First-principles data

According to PET-OMat-S (machine-learned potential), Sc4Sb2AsTe [Cmmm] (on the lattice of Sc4Bi2AsTe) has a lowest Γ-point phonon frequency excluding acoustic modes (imaginary reported as negative) of 70.46 cm-1.

At the DFT-r2SCAN level, LaW2B6 [Immm] (remark: metallic, and in good metals electrons carry most of the heat) shows a Pugh ratio (K/G) of 1.39, a longitudinal wave speed c_L of 7.07 km s⁻¹, a S-wave velocity V_S of 4.28 km s⁻¹, an average elastic wave velocity v_m of 4.73 km s⁻¹, a T_D of 639 K and a κ_L,min of 1.8 W/mK.